Formula	Symmetry	System	Functional	Remark	Result
calcium cyanate	R3c, rhombohedral	-	r2SCAN meta-GGA	-	electron mass m* in the basal (ab) plane 13 m_0; electron effective mass along c 1.3 m_0
MgZn2Te3	Cc	-	r2SCAN meta-GGA	-	theoretical VBM–CBM gap 2.15 eV
Mn2CoIr9	P4/mmm	-	r2SCAN + spin-orbit coupling	-	orbital contribution to the Mn magnetic moment with spins oriented along the c axis 0.072 μ_B; Mn orbital magnetic moment (spin quantization axis along [110]) 0.074 μ_B
Sn2AuLa	Immm, orthorhombic	-	r2SCAN meta-GGA	-	bare conduction-electron plasma energy Ep 2.66 eV; lowest bare plasma energy over all polarisations 2.37 eV; ħω of the lowest plasmon 12.59 eV; αs (opaque sample) 42 %; daylight transmission at 10 nm thickness 22 %; hyperbolic bandwidth 0.00 eV
NpPbRbCl6	P-31c, trigonal	-	r2SCAN+rVV10	-	hull distance 89 meV per atom; cohesive energy 3.91 eV per atom; ρ 3.95 g/cm^3; ΔEf with SOC -1.954 eV per atom
GaBaSb	P3m1, trigonal	at 600 K	r2SCAN+rVV10	-	phonon thermal conductivity in the a direction inside one 100 nm grain 2.6 W m-1 K-1; κL along b in a single 100 nm grain 2.6 W m-1 K-1; lattice contribution to the thermal conductivity along c within one grain of size 100 nm 2.1 W m-1 K-1
PdZr2Hf	Cmcm, orthorhombic	-	DFT (PBEsol)	-	enthalpy of formation -0.35 eV per atom
plutonium diantimonide(0 0 1) surface	Cmce, orthorhombic	Sb termination above Pu	r2SCAN+rVV10	-	m_loc of the uppermost Pu sites 4.92 μ_B
In0.625Al0.25Ga0.125As/InP0.9375As0.0625 interface, strained to InP (001)	-	-	HSE06 + spin-orbit coupling	-	electron barrier from In0.625Al0.25Ga0.125As into InP0.9375As0.0625 0.0866 eV; hole barrier from In0.625Al0.25Ga0.125As into InP0.9375As0.0625 0.299 eV; theoretical band gap Eg of In0.625Al0.25Ga0.125As 0.924 eV; theoretical band gap Eg of InP0.9375As0.0625 1.31 eV
SnPt6Ba2B	R-3m, rhombohedral	-	r2SCAN meta-GGA	-	worst-axis resistivity scaling figure of merit ρ0 × λ 56.2 ×10⁻¹⁶ Ω m²
MgMn2Fe2P4O16	Pm, monoclinic	-	r2SCAN+U	-	d(log moment)/d(log volume) -0.19; modulus of hydrostatic compression 56.7 GPa
SrMg5Ir2	Immm	-	r2SCAN meta-GGA	-	average volume of strontium atoms by Bader partitioning 21.3 Å^3; average volume of magnesium atoms by Bader partitioning 9.5 Å^3; average volume of iridium atoms by Bader partitioning 54.1 Å^3
ZrMnO3	R-3, rhombohedral	-	HSE06 hybrid DFT	-	theoretical VBM–CBM gap 4.60 eV
CuNb2	Fmmm, orthorhombic	-	r2SCAN meta-GGA	-	B0 161 GPa
InYLa	P6_3/mmc, hexagonal	-	r2SCAN meta-GGA	-	average on-site plus induced spin moment μs per La 0.64 μ_B; average on-site plus induced spin moment μs per Y 0.36 μ_B
MoBa3O6	P2_1/c, monoclinic	-	HSE06 hybrid DFT	-	theoretical minimum vertical gap between the valence and conduction bands 3.65 eV
Immm Nb3B4(001) on P63/mmc Ru(0001)	-	-	r2SCAN+rVV10	-	W_sep 4.84 J/m2; smallest cross-interface atomic separation 2.45 angstrom; interfacial contact potential -1.13 eV
BaSr2OsO8	P2/m, monoclinic	-	r2SCAN meta-GGA	-	energy separation between the two highest valence bands 0.13 eV
AlNi7Sb2P2	I4/mmm, tetragonal	-	r2SCAN meta-GGA	-	Fermi-level DOS including spin-orbit effects 0.27 per eV per atom
ZnMgTe2	Cm, monoclinic	mobile holes (h⁺)	HSE06 + spin-orbit coupling	-	maximum power factor per unit relaxation time (PF/τ) at 300 K 5.9 ×10¹⁰ W/(m K² s); maximum power factor per unit relaxation time (PF/τ) at 600 K 17 ×10¹⁰ W/(m K² s); maximum power factor per unit relaxation time (PF/τ) at 900 K 29 ×10¹⁰ W/(m K² s)
ZnGd2O4	C2/m, monoclinic	-	r2SCAN meta-GGA	without LO-TO splitting	ω_max(Γ) 683 cm^-1
InAl3Sb3As	R3m	-	PBEsol+D3(BJ)	doubtful: it includes the strain energy of another functional's geometry	enthalpy of formation -0.05 eV per atom
kesterite ZnAg2SiSe4	-	-	r2SCAN meta-GGA	-	Pugh's ductility index (B/G) 3.60; vl 3.82 km s⁻¹; transverse wave speed cT 1.72 km s⁻¹; average speed of sound 1.94 km s⁻¹; T_Debye 200 K; minimum lattice thermal conductivity 0.48 W m-1 K-1
CoZnMg14O16	Pmmm, orthorhombic	-	r2SCAN+U	without LO-TO splitting	ω_max(Γ) 628 cm^-1